First-principles data

Q: What does r2SCAN+rVV10 give for SrPb$_2$O [I4/mmm]?
A: The cell volume is 960.0 Å³, the number of atoms in the cell is 40 and the volume per atom is 24.00 Å³.